DFT (LDA) gives KN3 (R-3m) a cell volume V (hexagonal axes) of 218.3 Å³ and a number of formula units Z of 3.

DFT (r2SCAN) gives AgHgSI (P2221) a conventional cell volume of 241.3 Å³ and a number of formula units Z of 2.

DFT (r2SCAN) gives SnGeSi4O12 (C222) a unit cell volume (Z = 2) of 549.5 Å³.

MACE-MPA-0 (machine-learned potential) gives cubic potassium metaniobate a volume of the unit cell of 66.77 Å³, a number of formula units Z of 1 and a volume per atom of 13.35 Å³.

DFT-PBEsol predicts that Zr4FeGa (P4/mcc) has a unit cell volume of 227.2 Å³ and a number of atoms in the cell of 12.

DFT-PBE gives A15 Nb₃Si a unit cell volume of 133.4 Å³ and a number of atoms in the cell of 8.

DFT-PBEsol gives PbMgS₂ (P4/mmm) a volume of the conventional unit cell (4 atoms) of 88.88 Å³ and a volume per atom of 22.22 Å³.

r2SCAN+rVV10 gives HgAgCl (Pmn2₁) a volume of the unit cell of 140.8 Å³ and a number of atoms in the cell of 6.

DFT-PBEsol predicts that LiCu2Al (Fm-3m) has a unit cell volume of 197.1 Å³ and a number of atoms in the cell of 16.

DFT (r2SCAN) gives zirconium titanate (Pmc2₁) a unit-cell volume of 222.6 Å³ and a number of atoms in the cell of 12.

hybrid DFT (HSE06) predicts that InCoIrSc (I-4m2) has a unit-cell volume of 125.3 Å³ and a number of atoms in the cell of 8.

GFN1-xTB (tight binding) predicts that HfSi₅C₆ (P3m1) has a volume of the unit cell (Z = 1) of 145.2 Å³ and a volume per atom of 12.10 Å³.

DFT-PBEsol predicts that TaLi₃Te₄ (Pm-3m) has a cell volume (Z = 1) of 198.8 Å³.

rigid-ion Morse (force field) predicts that tin(IV) oxide (I4/m) has a cell volume (24 atoms) of 332.8 Å³.

DFT-PBEsol gives SnCoMn₂ (F-43m) (remark: doubtful) a unit-cell volume of 207.8 Å³ and a number of atoms in the cell of 16.

DFT-PBE predicts that zinc-blende indium mononitride has a unit-cell volume (Z = 4) of 128.9 Å³ and a volume per atom of 16.12 Å³.